Computed values

formula; symmetry; method; result
tavorite FeSO4F; #2; r²SCAN+U; "number of electrons in occupied 2p states per F atom 5.7; centre of gravity of the occupied F 2p states with respect to the top of the valence band -3.26 eV"
MnHf6Se2; #189; r²SCAN; magnetic moment 0.23 μB/atom